Calculated properties

thortveitite (scandium disilicate), temperature: 300, mass of: Sc, mass: 175.0
functional: Boltzmann equation in r2SCAN, with Sc's mass set to 175
r2SCAN Boltzmann-transport lattice thermal conductivity κ$_{lat}$ at 300 K, averaged over x, y and z, with the mass of one element artificially changed: 8.21 W/mK
largest eigenvalue of κ$_{lat}$ (r2SCAN, phonon BTE, T = 300 K, one element's mass altered): 9.17 W/mK
r2SCAN BTE phonon thermal conductivity κ$_{ph}$ in the direction of poorest heat conduction at 300 K, with one element assigned a different mass: 7.07 W/mK
κ$_{L}$,max/κ$_{L}$,min at 300 K (r²SCAN, BTE, mass of one element modified): 1.30
mean phonon thermal conductivity of the isotopically pure crystal at 300 K from the Boltzmann transport equation in r2SCAN, with the mass of one element altered: 8.23 W/mK
mean phonon Γ/ω at 300 K (r2SCAN BTE, atomic mass of one species altered): 1.72 %